Calculated properties

La2Mg4PtAu [Amm2] was studied in DFT-r2SCAN, where its ħω_p (intraband, unscreened) equals 3.25 eV, its minimum Drude plasma frequency over polarization directions equals 2.71 eV, its lowest bulk plasmon energy equals 11.12 eV, its negative of the ratio of the real to the imaginary part of the permittivity at 633 nm equals 0.32, its percentage of solar radiation absorbed by an opaque slab equals 39 % and its visible light transmission (VLT) through a 10 nm film equals 24 %.
Within DFT-r2SCAN, the (001) surface of Cs4KTiWO3F9 [Pm] is found to have a γ_surf of 0.3 J m⁻².
Within DFT-r2SCAN, SnZn4Se5 [Imm2] (+1% biaxial strain in the (001) plane) is found to have a lowest zone-centre optic mode frequency (negative when imaginary) of 25.79 cm-1, an average ε_∞ of 7.418 and a mean long-wavelength refractive index of 2.724.
monoclinic SrBi2IrO6 [P2_1/c] was studied in DFT-r2SCAN, where its B/G equals 1.87, its compressional wave velocity equals 3.88 km/s, its v_t equals 2.17 km/s, its mean sound speed equals 2.41 km/s, its Debye temperature (Θ_D) equals 293 K and its minimum lattice thermal conductivity equals 0.76 W/m·K.
AgCrTiS4 [P2/m] was studied in DFT-r2SCAN, where its elastic stiffness constant C11 equals 132 GPa, its elastic stiffness constant C12 equals 40.9 GPa, its elastic stiffness constant C13 equals 37.2 GPa, its elastic stiffness constant C22 equals 142 GPa, its elastic stiffness constant C23 equals 39.1 GPa and its elastic stiffness constant C33 equals 81.4 GPa.
rhombohedral GdSiTe3 [R-3] was studied in r2SCAN+rVV10, where its zz component of the Te electric-field-gradient tensor in its principal axis system equals 41.6 ×10²¹ V/m² and its η_Q(Te) equals 0.08.
the CdSe(0001)/V3Ge interface was studied in r2SCAN with HSE06 band edges (remark: this method failed its lab check), where its n-SBH equals -0.59 eV and its p-SBH equals 2.01 eV.
Within r2SCAN+rVV10, tetragonal Bi3O2S3 [I4/mmm] is found to have a m_e* in the ab plane of 0.16 m₀.
Within DFT-r2SCAN, orthorhombic YMg2Ru [Cmcm] is found to have a real part of the dielectric constant at a wavelength of 633 nm of -2.0 and an Im(ε) at 633 nm of 18.
Within PET-OMat-S+D3(BJ) (machine-learned potential), InGa3Te3Se [P3m1] is found to have a formation enthalpy of -0.4 eV atom⁻¹.
monoclinic Y6ON5 [C2/m] was studied in DFT-r2SCAN, where its reflectivity (450 nm) equals 22 %, its reflectivity (550 nm) equals 13 %, its reflectivity (633 nm) equals 6 % and its reflectivity (650 nm) equals 5 %.
Within r2SCAN+D4, tetragonal Nd7O8Te2 [I4mm] is found to have an energy of exfoliation of 46.1 meV/Å² and an exfoliation energy without dispersion correction of 40.5 meV/Å².
Within DFT-r2SCAN, trigonal AgAlS2 (silver aluminum sulfide) [P3m1] is found to have a lowest zone-centre optic mode frequency (negative when imaginary) of 34.50 cm-1.
Within DFT-r2SCAN, cubic HfTa3C4 [Pm-3m] is found to have a K_0 of 316 GPa.
trigonal BaNbSbO6 [P-31c] was studied in DFT-r2SCAN, where its E above hull equals 47 meV per atom, its E_coh equals 5.67 eV atom⁻¹, its mass per unit volume equals 5.23 g cm⁻³ and its energy of formation including the spin-orbit interaction equals -2.547 eV atom⁻¹.
Within DFT-r2SCAN, Sc6GeS4 [Cmcm] is found to have a width of the photon-energy range with hyperbolic dispersion of 0.00 eV and a mean ε2 over 800–2500 nm (interband only, no Drude term) of 33.